First-principles data

Within DFT-r2SCAN, Ca5Mg2Al (Pbam) is found to have a R(450 nm) of 59 %, a R(550 nm) of 67 %, a R(633 nm) of 67 % and a R(650 nm) of 68 %.
TiIrPt$_2$ (P4/mmm, #123) was studied in DFT-r2SCAN, where its bulk elastic modulus equals 282 GPa.
Within HSE12s, VMo2O8 (P-3m1) is found to have a max. atomic spin moment m$_s$ of 0.979 μB.
Within DFT-HSE06, TiW$_6$Al (R-3m, #166) is found to have a theoretical band gap of 0.0 eV.
Sr$_4$MnSn$_3$O$_{12}$ (Im-3m, #229) was studied in r2SCAN+U shifted to the HSE06 gap, where its long-wavelength index of refraction equals 2.03, its ε$_{inf}$ equals 4.13, its 589 nm refractive index equals 2.10, its reciprocal dispersive power equals 19, its optical absorption edge at 1 μm⁻¹ (direct transitions only) equals 3.56 eV and its theoretical energy difference ΔE (absorption onset minus band gap) equals 0.33 eV.
InCmSe$_2$ (R-3m, #166) was studied in r2SCAN+rVV10, where its CBM effective mass equals 0.80 m₀.
Within HSE06 + spin-orbit coupling, electrons as charge carriers in ZnGa$_4$As$_4$S (R3m, #160) is found to have a S at carrier concentration 1e+18 cm⁻³ and T = 300 K of -190 μV K⁻¹, a S at carrier concentration 1e+19 cm⁻³ and T = 300 K of -63 μV K⁻¹ and a S at carrier concentration 1e+20 cm⁻³ and T = 300 K of -53 μV K⁻¹.
copper(II) chromate (CuCrO$_4$) (Cmcm, #63) was studied in r2SCAN+U (remark: without LO-TO splitting), where its highest-frequency Γ mode without LO–TO splitting equals 1026 cm⁻¹.
Cs$_2$B$_{12}$Br$_{12}$ (R-3, #148) was studied in r2SCAN+rVV10 and r2SCAN, where its wavenumber of the most intense infrared band equals 986 cm⁻¹, its highest infrared intensity among the vibrational modes equals 1202 km/mol, its combined IR intensity of all vibrational modes equals 2180 km/mol and its highest longitudinal-optic (LO) polar mode frequency equals 994 cm⁻¹.
FrAuNpSe$_3$ (Cmcm, #63) was studied in r2SCAN+rVV10, where its formation energy relative to the convex hull equals 0.0 meV per atom, its mass per unit volume equals 8.19 g/cm3 and its formation enthalpy with spin-orbit coupling equals -1.273 eV/atom.
CuPtTeO6 (C2/c) (at 300 K) was studied in DFT-r2SCAN, where its phonon frequency at 50% of cumulative κ$_{lat}$ (grain size 100 nm) equals 83 cm⁻¹ and its phonon frequency at 90% of cumulative κ$_{lat}$ (grain size 100 nm) equals 227 cm⁻¹.
Within DFT-r2SCAN, MgCd$_2$ZnO$_4$ (P3m1, #156) is found to have a formation energy per atom of -1.7 eV/atom.
Within PET-OMAD-S (machine-learned potential), Rb$_2$TaSBr$_5$ (I4mm, #107) (remark: without LO-TO splitting) is found to have a highest-frequency Γ mode without LO–TO splitting of 461 cm⁻¹.
Within Boltzmann equation in r2SCAN, Na$_4$Ca$_2$MgGe$_2$N$_6$ (C2/m, #12) (temperature: 300) is found to have a Tr(κ$_L$)/3 (r2SCAN, T = 300 K) of 4.91 W/m·K, a smallest eigenvalue of the κ$_L$ tensor at room temperature (r2SCAN-BTE) of 3.48 W/m·K, a r2SCAN Boltzmann-transport lattice thermal conductivity anisotropy (highest/lowest direction) at room temperature of 2.12, a r2SCAN average phonon linewidth-to-frequency ratio at room temperature of 3.1 % and a fraction of the phonon thermal conductivity carried by interband tunneling at room temperature (r2SCAN BTE) of 13.00 %.
Within DFT-HSE06, KAg$_3$Zn$_2$Cl$_8$ (Pmn2$_1$, #31) is found to have a theoretical direct gap E$_g$^dir of 3.90 eV.
RbKCd$_2$Cl$_4$Br$_2$ (I4/mmm, #139) was studied in PET-MAD-S 1.6 (machine-learned potential), where its mean atomic volume equals 30 Å3/atom.